According to r2SCAN, PtRh2Nb3 in #123 has a rigidity modulus of 90.4 GPa, an E of 241 GPa, a ν of 0.33, a density of 11.9 g/cm³, a B of 241 GPa and an AU of 1.7. According to HSE06, MnAgI4 in #82 has a calculated bandgap energy of 0.00 eV. According to PBEsol, ordered InAs0.5P0.25Sb0.25 in #82 (under biaxial strain of +2% in the (001) plane) has a lowest optical phonon frequency at Γ (imaginary shown as negative) of 48.92 cm⁻¹. At the r2SCAN level, HgBaF4 in #15 shows an energy separation between the two highest valence bands of 0.03 eV. According to r2SCAN, Ni2ScGe3 in #139 has a number of electrons in occupied 4p states per Ge atom of 3.0 and a barycentre of the filled part of the Ge 4p band referenced to the Fermi energy of -3.80 eV. At the the study of a defect (r²SCAN+rVV10, against HSE06's band edges) level, an interstitial hydrogen atom (H_i) in Sn2Mg25As14 in #1 shows an E_form (mid-gap Fermi level, growth conditions favoring the defect) of 1.05 eV. At the r2SCAN level, ordered Mg0.25Cd0.75S0.75Se0.25 in #47 (under biaxial strain of -0.75% in the (100) plane) shows a cell volume per atom of 20.2 Å3/atom. According to PBE0, the nitrogen-hydrogen pair (N_O–H_i) in m-ZrO2 (remark: N_O–H_i(+5) may not be converged) has a trap level Et − Ev (5+/2+) of 1.60 eV.